With LDA, we obtain for InGaPSb in No. 25 a volume of the unit cell (8 atoms) of 211.9 Å³.

Calculations on ScInS2 in R3m with MACE-MPA-0 (machine-learned potential) yield a volume of the unit cell (hexagonal axes, 12 atoms) of 274.5 Å³.

With r²SCAN, we obtain for BaSBr in No. 12 a volume of the unit cell (12 atoms) of 407.1 Å³ and a volume per atom of 33.93 Å³.

With PBEsol, we obtain for CdBi2Te2Se2 in C2 a volume of the unit cell (14 atoms) of 422.0 Å³.

Calculations on Co₂Au₂GaSb in No. 187 with SevenNet-l3i5 (machine-learned potential) yield a volume of the unit cell (6 atoms) of 94.70 Å³.

With r²SCAN, we obtain for Zr4Al3Pb2C5 in R3m a volume of the unit cell (hexagonal axes, 42 atoms) of 655.2 Å³.

Calculations on vacancy-ordered double perovskite Rb₂TiBr₆ with PBEsol yield a volume of the unit cell of 1125 Å³ and a number of atoms in the cell of 36.

Calculations on VWO₅ in No. 129 with PBE yield a volume of the unit cell (14 atoms) of 215.2 Å³.

With PBEsol, we obtain for Hf₂ZrNi in No. 62 a volume of the unit cell of 303.4 Å³, a number of formula units Z of 4 and a volume per atom of 18.96 Å³.

Calculations on rocksalt BaS in No. 225 with r²SCAN yield a volume of the unit cell (8 atoms) of 267.2 Å³.

Calculations on BaSrPt₂Pb₆ in No. 38 with LDA yield a volume of the unit cell (20 atoms) of 569.3 Å³ and a volume per atom of 28.46 Å³.

Calculations on Li₄Sr₃Si₂N₆ in No. 12 with r²SCAN+rVV10 yield a volume of the unit cell (Z = 2) of 362.7 Å³.

With r²SCAN+rVV10, we obtain for CrTc₂O₈ in No. 12 a volume of the unit cell (22 atoms) of 294.4 Å³.

Calculations on ordered Mg₀.₅Zn₀.₅O₂ in No. 10 with r²SCAN yield a volume of the unit cell of 58.20 Å³ and a number of atoms in the cell of 6.

Calculations on Cd2HgZnSe4 in P3m1 with BLYP yield a volume of the unit cell of 242.8 Å³ and a number of atoms in the cell of 8.

With r²SCAN+rVV10, we obtain for NiGaS₂ in No. 24 a volume of the unit cell of 284.0 Å³ and a number of formula units Z of 4.